DFT results

Pt3Co3Ni4 in P3m1 by DFT (PBEsol) (remark: another spin order may be lower) → total magnetization 8.52 μB per formula unit
K2TlAgF6 in P21/c by DFT (r2SCAN) → total magnetization 0.00 μB per formula unit
rock-salt plutonium monobismuthide by hybrid DFT (HSE06) (remark: not the ground state) → total magnetization 5.13 μB per formula unit
AlHTe in R-3 by DFT (r2SCAN) → total magnetization 0.00 μB per formula unit